At the r²SCAN with HSE06 band edges level, Zn on a lattice site (ZnSi) in Si (remark: further charges may be stable) shows a unpaired electrons (charge -1) of 1 and a unpaired electrons (charge -2) of 0.00.
According to r²SCAN with HSE06 band edges, an As-on-Ga antisite defect (AsGa) in Ga8SbAs7 in No. 216 (16e (0.13, 0.13, 0.13)) (remark: further charges may be stable) has a unpaired electrons (charge +2) of 0.00, a unpaired electrons (charge +1) of 1 and a unpaired electrons (charge 0) of 0.00.
According to r²SCAN with HSE06 band edges, K at the Si position (KSi) in α-Si3N4 (on the 6c site with fractional coordinates (0.08, 0.51, 0)) (remark: further charges may be stable) has a unpaired electrons (charge 0) of 1, a unpaired electrons (charge -1) of 0.00, a unpaired electrons (charge -2) of 1 and a unpaired electrons (charge -3) of 0.00.
At the r²SCAN with HSE06 band edges level, the O self-interstitial (O(i)) in SrLa2O4 in No. 227 shows a unpaired electrons (charge +1) of 1, a unpaired electrons (charge 0) of 0.00 and a unpaired electrons (charge -2) of 0.00.